With r2SCAN+rVV10, we obtain for C14H16BrNO4 (P21) an energy above hull of 221 meV/atom, a cohesive energy of 4.80 eV/atom and a density of 1.65 g/cm³.

With PBEsol+DMFT, we obtain for V4CN3 (Pmm2) a calculated band gap of 0.00 eV.